Calculated properties

Crystal, Method, Remark, Result
AgGaSe2(101) grown on Cs2Se3(110), r²SCAN+rVV10, -, work of separation per unit area 0.386 J m⁻²; closest atomic contact across the interface 2.45 Å; interfacial dipole 1.26 eV
Pm-3m YbIn(110) on I-4 ZnGa2Se4(100), r²SCAN+rVV10, this method failed a lab check: work of separation, work of separation per unit area 1.07 J m⁻²
"LaCrO3(001) grown on rhombohedral BaTiO3(11-20), fit 2", r²SCAN+rVV10, -, work of separation per unit area 3.19 J m⁻²; closest atomic contact across the interface 1.95 Å; interfacial dipole 0.136 eV
ZrGe(001) grown on Ta(110), r²SCAN+rVV10, -, work of separation per unit area 3.73 J m⁻²; closest atomic contact across the interface 2.62 Å; contact potential difference -1.19 eV
I-42d CuAlS2(101) on P-3m1 HfS2(0001), r²SCAN+rVV10, -, work of separation per unit area 0.233 J m⁻²; closest atomic contact across the interface 2.28 Å; interfacial dipole 0.197 eV
"Fm-3m Pt(111) on F-43m TiNiSn(110), fit 2", r²SCAN+rVV10, this method failed a lab check: work of separation, work of separation per unit area 4.55 J m⁻²
YPt2(110) grown on LaZn(110), r²SCAN+rVV10, -, work of separation per unit area 2.97 J m⁻²; closest atomic contact across the interface 2.51 Å; contact potential difference 1.31 eV
Tc(0001) grown on Cd2GeAs4(100), r²SCAN+rVV10, this method failed a lab check: work of separation, work of separation per unit area 2.57 J m⁻²
CrN(100) grown on TiPtGe(100), r²SCAN+rVV10, -, work of separation per unit area 1.59 J m⁻²; closest atomic contact across the interface 2.02 Å; interfacial dipole -0.490 eV
"CdSnAs2(100) grown on ZnSnAs2(100), fit 3", r²SCAN+rVV10, -, work of separation per unit interface area 1.56 J m⁻²; minimum atom–atom separation across the interface 2.46 Å; interfacial dipole -0.13 eV
Fm-3m Pd(100) on Fm-3m SrO(100), r²SCAN+rVV10, this method failed a lab check: work of separation, work of separation per unit area 1.15 J m⁻²
"cubic ZnS(111)B grown on ε-GaSe(0001), fit 2", r²SCAN+rVV10, -, work of separation per unit area 0.470 J m⁻²; closest atomic contact across the interface 2.47 Å; interfacial dipole 0.717 eV